Computed values

r2SCAN run on tetragonal La2RuRh3P4 (space group P-4m2) finished: shear modulus = 84.3 GPa, Young's modulus = 215 GPa, Poisson ratio = 0.28, density = 7.97 g/cm³, hydrostatic bulk modulus = 161 GPa, universal anisotropy index = 0.03
r2SCAN+rVV10 run on orthorhombic NaSrInBr4 (space group Imma) finished: distance to the next valence band = 0.00 eV